{"compound": "PdRbIO6", "space_group": "#149", "method": "r²SCAN shifted to the HSE06 gap", "onset of direct absorption at 1 per μm [eV]": 3.36, "calculated onset above band gap [eV]": 0.03, "onset of direct absorption at 10 per μm [eV]": 3.61, "direct absorption at 589 nm [per μm]": 0.00, "efficiency of an ideal solar cell 0.5 μm thick by direct absorption [%]": 1.9}
{"compound": "NaInP2O7", "space_group": "C2", "method": "r²SCAN shifted to the HSE06 gap", "onset of direct absorption at 1 per μm [eV]": 6.47, "calculated onset above band gap [eV]": 0.60, "onset of direct absorption at 10 per μm [eV]": 7.26, "direct absorption at 589 nm [per μm]": 0.00, "efficiency of an ideal solar cell 0.5 μm thick by direct absorption [%]": 0.0}